O32 Po1 Zr15 [P1, #1]
functional: DFT-r2SCAN
volume of the unit cell: 574.6 Å³
number of atoms in the cell: 48